Calculated properties

beta-gallium(III) oxide (C2/m, no. 12), Zn–H complex (Zn(Ga)–H(i)) by HSE → binding energy of the complex for Fermi level at the host's own trapped hole's level (energy cost of separating the pair) -0.01 eV, binding energy of the complex for EF at midgap (energy cost of separating the pair) 0.74 eV, binding energy of the complex for EF at the CBM (energy cost of separating the pair) 0.74 eV, binding energy of the complex for neutral pair from neutral constituents (energy cost of separating the pair) 3.95 eV
4H-SiC (P63mc), N on C's site next to O on C's site by HSE → binding energy of the complex for EF at the VBM (energy cost of separating the pair) -0.87 eV, binding energy of the complex for EF at midgap (energy cost of separating the pair) -0.87 eV, binding energy of the complex for EF at the CBM (energy cost of separating the pair) 0.74 eV, binding energy of the complex for neutral pair from neutral constituents (energy cost of separating the pair) 0.41 eV
monoclinic hafnia, Zr–vacancy complex (Zr(Hf)–V(O)) by HSE → binding energy of the complex for Fermi level at the host's own trapped hole's level (energy cost of separating the pair) 0.03 eV, binding energy of the complex for EF at midgap (energy cost of separating the pair) 0.03 eV, binding energy of the complex for EF at the CBM (energy cost of separating the pair) 0.19 eV, binding energy of the complex for neutral pair from neutral constituents (energy cost of separating the pair) 0.07 eV